DFT results

tetragonal Ag3Bi4MgSr2 in No. 115 | r²SCAN+rVV10 | imaginary part of the interband dielectric function at 0.5 eV 6.3 | imaginary part of the interband dielectric function at 0.75 eV 15 | imaginary part of the interband dielectric function at 1 eV 7.7 | imaginary part of the interband dielectric function at 1.25 eV 7.7 | imaginary part of the interband dielectric function at 1.5 eV 7.8 | imaginary part of the interband dielectric function at 2 eV 16
K3WOS3Cl in Pca21 | r²SCAN+rVV10 | m_e* along b 1.5 m0 | effective mass of electrons along the crystallographic c axis 2.2 m0 | electron effective mass along a 2.3 m0
monoclinic CCa2I2N2 in No. 12 | r²SCAN+rVV10 | EFG tensor eigenvalue V_zz for N 1.29 ×10²¹ V/m² | nitrogen electric field gradient (EFG) asymmetry parameter 0.36 | magnitude of the N quadrupole coupling constant 0.636 MHz | maximum nitrogen nuclear quadrupole resonance (NQR) frequency 0.535 MHz | EFG tensor eigenvalue V_zz for I 10.3 ×10²¹ V/m² | iodine electric field gradient (EFG) asymmetry parameter 0.23
triclinic C12H10Eu2O16(010) surface in No. 2, outermost layer O, subsurface O and EuH | r²SCAN+rVV10 | surface formation energy 0.68 J m⁻²
tetragonal Ag2Br7Fr3 in No. 139 | r²SCAN+rVV10 | intraband plasma frequency 2.25 eV | rms electron group velocity at E_F 5.85 ×10⁵ m/s | interconnect figure of merit ρλ 57.6 ×10⁻¹⁶ Ω m² | ħω_p,min 0.21 eV | plasma frequency along the direction where it is highest 2.75 eV | resistivity–mean free path product along the best axis 38.5 ×10⁻¹⁶ Ω m²
Sr2O(CN2) in R-3m, holes | r²SCAN+SOC | 900 K Seebeck coefficient when doped to 1e+18 carriers per cubic centimeter 820 μV K⁻¹ | 900 K Seebeck coefficient when doped to 1e+19 carriers per cubic centimeter 622 μV K⁻¹ | 900 K Seebeck coefficient when doped to 1e+20 carriers per cubic centimeter 424 μV K⁻¹ | 900 K Seebeck coefficient when doped to 1e+21 carriers per cubic centimeter 232 μV K⁻¹
orthorhombic Ge2Pt3 in No. 63 | r2SCAN | C11 195 GPa | C12 145 GPa | C13 166 GPa | C22 264 GPa | C23 179 GPa | C33 319 GPa
amorphous Ge–Te–Se (28 at.% Ge, 62 at.% Te and 10 at.% Se) | r²SCAN+rVV10 (remark: a learned potential made the glass) | volumetric mass density 5.26 g/cm³